Calculated properties

Formula, Space group, Case, Functional, Remark, Work function [eV]
YAuCuSi2, I-4m2, "(100) surface, 10.1 Å film", r²SCAN+SOC, -, 4.22
ScTi₂B₆, P6/mmm, (11-21) surface, r²SCAN, -, 4.18
U3TiGe5, P63/mcm, (21-30) surface, r²SCAN, -, 3.37
In₅SbTe₄, I4/mmm, (114) surface, r²SCAN+rVV10, -, 4.51
Hf₂TiS₅Se, -, "neutral vacant S site (Va_S) (site 3 of 5) in a sheet, calculated in a cell of 27 atoms", PBEsol, doubtful, 5.13
Mg₄In₅Ga, P-1, (02-1) surface, r²SCAN, -, 3.84
Ca₂Ir₂InSn₃, Cm, "(010) surface, 4.3 Å thick film", LDA, -, 3.59
BaSrPdAg, F-43m, "(110) surface, 10.8 Å thick film", r²SCAN, -, 2.14
Ti₂RhN, R-3m, "(11-20) surface, 4.4 Å thick film", HISS, -, 3.45
LaRhSn₂, Cmcm, "(001) surface, terminated by Sn over LaRh₂", r²SCAN, -, 4.01
La₅ZnPb₃, P6₃/mcm, (11-22) surface, r²SCAN, -, 3.17
Ta5Pt, Cmmm, "(100) surface, 10.0 Å film", rMS-RPBEl, -, 3.77